Computed values

[DFT-r2SCAN] Mg3Sc2Os (space group P4/mmm): cell volume (Z = 1) = 126.1 Å³, volume per atom = 21.02 Å³
[HISS+SOC] Cr3B4 (space group Immm): unit cell volume = 106.7 Å³, number of formula units Z = 2, volume per atom = 7.624 Å³
[DFT-r2SCAN] Gd₃RhAl₃Ge₂ (space group P6̄2m, hexagonal): volume of the unit cell = 180.9 Å³, number of formula units Z = 1
[DFT-r2SCAN] Mg2Hg4Se3S3 (space group P1): conventional cell volume = 318.3 Å³, number of atoms in the cell = 12